Calculated properties

compound, space group, method, result
CsPuH2F6, C2/c, r2SCAN, cell volume 629.6 Å³; number of atoms in the cell 40
TiVC2, "I41/amd, tetragonal", PBEsol, cell volume (Z = 4) 148.3 Å³
ZrSn3S7Te, P3m1, rev-vdW-DF2, cell volume (Z = 1) 288.3 Å³
K2HgSnSe4, "I-42m, tetragonal", HSE06+D3, cell volume 427.7 Å³; number of formula units Z 2; volume per atom 26.73 Å³